Computed values

r²SCAN predicts that rhombohedral Ga₂Al₃ in R3̄m has a D(EF) of 0.40 per eV per atom. r²SCAN gives tetragonal Ti₄NbAu₃ in P4/mmm a D(EF) of 0.90 per eV per atom. r²SCAN gives hexagonal Hf₆CoSn₂ in P6̄2m a D(EF) of 0.64 per eV per atom. r²SCAN gives ZrMnFeP2 in I-4m2 a D(EF) of 0.53 per eV per atom.